DFT results

r2SCAN gives AgGa6Al2 (P-6m2) a Ga–Ga nearest-neighbor distance of 2.63 angstrom, a nearest-neighbour bond length d(Ga–Al) of 2.83 angstrom and an Ag–Ag nearest-neighbor distance of 2.89 angstrom. r²SCAN+U predicts that Mg2FeO3 (P-1) has a nearest-neighbour bond length d(Mg–O) of 2.08 angstrom and a nearest-neighbour bond length d(Fe–O) of 2.12 angstrom. r²SCAN+rVV10 gives HfSnBi (P4/nmm) a Sn–Sn nearest-neighbor distance of 2.88 angstrom, a nearest-neighbour bond length d(Hf–Sn) of 3.06 angstrom and a nearest-neighbour bond length d(Hf–Bi) of 3.07 angstrom. r²SCAN+rVV10 predicts that CsCoPuSe3 (Cmcm) has a nearest-neighbour bond length d(Co–Se) of 2.41 angstrom, a nearest-neighbour bond length d(Pu–Se) of 2.85 angstrom and a nearest-neighbour bond length d(Cs–Se) of 3.58 angstrom. r2SCAN gives RbLi3U4S12 (Im-3) a nearest-neighbour bond length d(Li–S) of 2.61 angstrom, a nearest-neighbour bond length d(U–S) of 2.62 angstrom and a nearest-neighbour bond length d(Rb–S) of 3.53 angstrom. r2SCAN predicts that WFeGe (F-43m) has a nearest-neighbour bond length d(Fe–Ge) of 2.42 angstrom and a nearest-neighbour bond length d(W–Fe) of 2.42 angstrom. r2SCAN predicts that SrMgPd2In4 (Amm2) has a nearest-neighbour bond length d(Pd–In) of 2.75 angstrom, a nearest-neighbour bond length d(Mg–Pd) of 2.81 angstrom and a nearest-neighbour bond length d(Sr–Pd) of 2.90 angstrom. r2SCAN predicts that CaTi2Rh2 (I4/mmm) has a nearest-neighbour bond length d(Ti–Rh) of 2.52 angstrom and a nearest-neighbour bond length d(Ca–Rh) of 3.26 angstrom. r²SCAN+rVV10 gives C12H8CuI2N2O4 (P2_1/c) a nearest-neighbour bond length d(H–C) of 1.08 angstrom, a nearest-neighbour bond length d(C–O) of 1.25 angstrom, a nearest-neighbour bond length d(N–C) of 1.34 angstrom, a C–C nearest-neighbor distance of 1.38 angstrom, a nearest-neighbour bond length d(N–Cu) of 1.96 angstrom and an I–I nearest-neighbor distance of 2.72 angstrom. r2SCAN predicts that Y5ZrPt6 (Immm) has a nearest-neighbour bond length d(Zr–Pt) of 2.80 angstrom and a nearest-neighbour bond length d(Y–Pt) of 2.92 angstrom. r²SCAN+rVV10 gives HgTaI6 (C2/m) a nearest-neighbour bond length d(Ta–I) of 2.73 angstrom and a nearest-neighbour bond length d(Hg–I) of 2.97 angstrom. r²SCAN+U predicts that Na3Mg2NpO6 (C2/m) has a nearest-neighbour bond length d(Mg–O) of 2.14 angstrom, a nearest-neighbour bond length d(Np–O) of 2.14 angstrom and a nearest-neighbour bond length d(Na–O) of 2.37 angstrom. r2SCAN predicts that Pd3In2P (Cmcm) has a nearest-neighbour bond length d(Pd–P) of 2.39 angstrom and a nearest-neighbour bond length d(Pd–In) of 2.78 angstrom. r2SCAN predicts that Cs3NaBe2F8 (P-3m1) has a nearest-neighbour bond length d(Be–F) of 1.53 angstrom, a nearest-neighbour bond length d(Na–F) of 2.35 angstrom and a nearest-neighbour bond length d(Cs–F) of 2.92 angstrom. r²SCAN+rVV10 predicts that NaOH·H2O (Pbca) has a nearest-neighbour bond length d(O–H) of 0.97 angstrom and a nearest-neighbour bond length d(Na–O) of 2.30 angstrom. r²SCAN+U gives La4CuNiO8 (C2/m) a nearest-neighbour bond length d(Cu–O) of 1.88 angstrom, a nearest-neighbour bond length d(Ni–O) of 1.92 angstrom and a nearest-neighbour bond length d(La–O) of 2.28 angstrom. r2SCAN gives Cs2RbGdF6 (P21/c) a nearest-neighbour bond length d(Gd–F) of 2.22 angstrom, a nearest-neighbour bond length d(Rb–F) of 2.73 angstrom and a nearest-neighbour bond length d(Cs–F) of 2.99 angstrom. r2SCAN predicts that Ag7Se3F (Cm) has a nearest-neighbour bond length d(Ag–F) of 2.36 angstrom and a nearest-neighbour bond length d(Ag–Se) of 2.61 angstrom. r2SCAN gives LiLu2Se3 (Immm) a nearest-neighbour bond length d(Li–Se) of 2.77 angstrom and a nearest-neighbour bond length d(Lu–Se) of 2.78 angstrom. r2SCAN predicts that MgGeSe2 (P-3m1) has a nearest-neighbour bond length d(Mg–Se) of 2.76 angstrom and a nearest-neighbour bond length d(Ge–Se) of 2.85 angstrom. r2SCAN predicts that YCo3Si2 (P6/mmm) has a nearest-neighbour bond length d(Co–Si) of 2.29 angstrom and a nearest-neighbour bond length d(Y–Si) of 2.98 angstrom. r²SCAN+rVV10 predicts that C13H11ClCuN3 (Cmc2_1) has a nearest-neighbour bond length d(N–H) of 1.01 angstrom, a nearest-neighbour bond length d(C–H) of 1.09 angstrom, a C–C nearest-neighbor distance of 1.36 angstrom, a nearest-neighbour bond length d(C–N) of 1.36 angstrom, a nearest-neighbour bond length d(Cu–N) of 1.87 angstrom and a nearest-neighbour bond length d(Cu–Cl) of 2.10 angstrom. r2SCAN gives BaScS2F (P4/mmm) a nearest-neighbour bond length d(Sc–F) of 2.08 angstrom, a nearest-neighbour bond length d(Sc–S) of 2.55 angstrom and a nearest-neighbour bond length d(Ba–S) of 3.29 angstrom. r2SCAN gives lanthanum trialuminide (P6_3/mmc) an Al–Al nearest-neighbor distance of 2.73 angstrom and a nearest-neighbour bond length d(La–Al) of 3.28 angstrom. r2SCAN predicts that La3ZnO6 (Cmc21) has a nearest-neighbour bond length d(Zn–O) of 1.90 angstrom and a nearest-neighbour bond length d(La–O) of 2.36 angstrom. r²SCAN+rVV10 gives Fr2RbTlBr6 (Fm-3m) a nearest-neighbour bond length d(Tl–Br) of 2.73 angstrom, a nearest-neighbour bond length d(Rb–Br) of 3.16 angstrom and a nearest-neighbour bond length d(Fr–Br) of 4.17 angstrom. r²SCAN+rVV10 predicts that C13H21BrMgO (P-1) has a nearest-neighbour bond length d(H–C) of 1.09 angstrom, a C–C nearest-neighbor distance of 1.39 angstrom, a nearest-neighbour bond length d(C–O) of 1.45 angstrom, a nearest-neighbour bond length d(Mg–O) of 2.03 angstrom and a nearest-neighbour bond length d(Mg–Br) of 2.55 angstrom. r²SCAN+rVV10 gives CeThSe2 (I4_1/amd) a nearest-neighbour bond length d(Th–Se) of 2.97 angstrom and a nearest-neighbour bond length d(Ce–Se) of 2.98 angstrom. r²SCAN+rVV10 predicts that BaAg2RuBr8 (P-1) has a nearest-neighbour bond length d(Ru–Br) of 2.44 angstrom, a nearest-neighbour bond length d(Ag–Br) of 2.78 angstrom and a nearest-neighbour bond length d(Ba–Br) of 3.22 angstrom. r2SCAN gives PdAuSi (F-43m) a nearest-neighbour bond length d(Au–Si) of 2.52 angstrom and a nearest-neighbour bond length d(Pd–Si) of 2.52 angstrom. r2SCAN predicts that Ti7SiN8 (Fm-3m) has a nearest-neighbour bond length d(Si–N) of 1.94 angstrom and a nearest-neighbour bond length d(Ti–N) of 2.10 angstrom. r2SCAN gives orthorhombic lanthanum indate (Pnma) a nearest-neighbour bond length d(In–O) of 2.16 angstrom and a nearest-neighbour bond length d(La–O) of 2.38 angstrom.